Simulation summary

* VSe2 (R3m), sheet, 1 layer: HSE06+D3 cleaving energy 0.31 J m⁻²
* Sc2CF2 (P-3m1), sheet, 4 layers: vdW-DF3-opt1 cleaving energy 0.37 J m⁻²
* Mg2VI6 (P-31m), 2D form, 2 layers: PET-OMat-S+D3(BJ) (machine-learned potential) cleaving energy 0.24 J m⁻²
* Th2S2SeH2 (R-3m), 2D form, 2 layers: r2SCAN+D3(BJ) cleaving energy 0.32 J m⁻²
* Sb3AsSe6 (P21/m), 2D form, 1 layer: r2SCAN+D3(BJ) cleaving energy 0.45 J m⁻²
* MnGa2S4 (R3m), 2D form, 2 layers: rev-vdW-DF2 cleaving energy 0.40 J m⁻²
* Si2Te (Cmcm), sheet, 3 layers: rVV10 cleaving energy 0.44 J m⁻²
* HfSn3S5Se3 (Pm), sheet, 2 layers: PET-MAD-S 1.6+D3(BJ) (machine-learned potential) cleaving energy 0.32 J m⁻²
* gamma-InSe, 2D form, 1 layer: MACE-MPA-0+D3(BJ) (machine-learned potential) cleaving energy 0.28 J m⁻²
* PdSnSe4 (P2/m), 2D form, 3 layers: rVV10 cleaving energy 0.57 J m⁻²
* HfZrPtSe6 (Cm), sheet, 1 layer: r2SCAN+rVV10 cleaving energy 0.32 J m⁻²
* orthorhombic SiAs2, 2D form, 2 layers: PET-OMat-S+D3(BJ) (machine-learned potential) cleaving energy 0.41 J m⁻²
* RuS (P4/nmm), 2D form, 2 layers: r2SCAN+rVV10+SOC cleaving energy 0.48 J m⁻²
* HfSSe (Cm), sheet, 1 layer: vdW-DF3-opt2 cleaving energy 0.32 J m⁻²
* MoSTe (Pmmn), 2D form, 2 layers: rVV10 cleaving energy 0.45 J m⁻²
* HgIrCl6 (C2), sheet, 1 layer: r2SCAN+D3(BJ) cleaving energy 0.21 J m⁻²
* Ca2MnBr6 (C2/m), 2D form, 1 layer: rVV10 cleaving energy 0.22 J m⁻²
* ordered Sb2S1.5Te1.5 (P2/m), 2D form, 3 layers: MACE-MPA-0+D3(BJ) (machine-learned potential) cleaving energy 0.44 J m⁻²
* NiSe (R-3m), 2D form, 1 layer: rVV10 cleaving energy 0.56 J m⁻²
* ZrSSe (Pmn21), 2D form, 3 layers: r2SCAN+D3(BJ) cleaving energy 0.34 J m⁻²
* SnPt2Se6 (P-31m), 2D form, 2 layers: HSE06+D3 cleaving energy 0.25 J m⁻²
* MnCo2Se6 (C2/m), 2D form, 1 layer: r2SCAN+rVV10 cleaving energy 0.47 J m⁻²
* Ni5AsTe2 (I4/mmm), 2D form, 1 layer: r2SCAN+rVV10 cleaving energy 0.48 J m⁻²
* ordered SnS0.5Se1.5 (P2/m), 2D form, 2 layers: PET-OMAD-S+D3(BJ) (machine-learned potential) cleaving energy 0.62 J m⁻²
* HfNbSnS6 (P312), 2D form, 1 layer: r2SCAN+D3(BJ) cleaving energy 0.34 J m⁻²
* PdTeO3 (P21/m), 2D form, 2 layers: rVV10 cleaving energy 0.89 J m⁻²
* SbSeO (C2), 2D form, 1 layer: MACE-MPA-0+D3(BJ) (machine-learned potential) (remark: doubtful) cleaving energy 0.59 J m⁻²
* BiTeSe4 (P2/m), 2D form, 4 layers: DFT-LDA cleaving energy 0.34 J m⁻²
* 1T-TaTe2 (P-3m1), 2D form, 4 layers: r2SCAN+D3(BJ) cleaving energy 0.45 J m⁻²
* YSiTe3 (P-31m), 2D form, 1 layer: r2SCAN+D3(BJ) cleaving energy 0.26 J m⁻²
* Sb2SSe2 (R-3m), 2D form, 1 layer: PET-OMat-S+D3(BJ) (machine-learned potential) cleaving energy 0.33 J m⁻²
* TiOCl (Pmmn), 2D form, 2 layers: r2SCAN+D3(BJ) cleaving energy 0.29 J m⁻²